Simulation summary

We ran SevenNet-l3i5 (machine-learned potential) on InAsSnS (R3m) and found that its cell volume V (hexagonal axes, Z = 3) is 339.9 Å³. When Fe3Ni (Immm) is calculated with EAM (force field), the cell volume V (Z = 2) is 89.97 Å³ and the volume per atom is 11.25 Å³. When γ-BeLi$_2$SiO$_4$ is calculated with r²SCAN, the cell volume V is 287.7 Å³ and the number of atoms in the cell is 32. We ran r²SCAN on Ru2Pt (C2/c) and found that its cell volume V is 168.7 Å³ and its number of atoms in the cell is 12. When Cu2ZnSnS4 (I-4) is calculated with MACE-MPA-0 (machine-learned potential), the cell volume V is 326.3 Å³ and the number of formula units Z is 2. When InAuO$_2$ (P6$_3$/mmc) is calculated with MACE-MPA-0 (machine-learned potential), the cell volume V (Z = 2) is 124.5 Å³ and the volume per atom is 15.57 Å³. We ran RPBE on Mo$_3$Ni$_2$O$_8$ (P6$_3$mc) and found that its cell volume V (Z = 2) is 296.1 Å³. We ran HISS on Si$_4$CSn$_2$Ge (Cm) and found that its cell volume V is 327.1 Å³ and its number of atoms in the cell is 16.